3R-TaSe<sub>2</sub> / rev-vdW-DF2 / total spin moment per formula unit: 0.00 μB
Fe<sub>4</sub>YSi<sub>2</sub> in Pnnm / r2SCAN meta-GGA / total spin moment per formula unit: 9.2 μB
In<sub>3</sub>AsP<sub>2</sub> in Cc / r²SCAN+rVV10 / total spin moment per formula unit: 0.00 μB
Ra<sub>2</sub>P<sub>2</sub>Se<sub>6</sub> in R-3m / r²SCAN+rVV10 / total spin moment per formula unit: 0.00 μB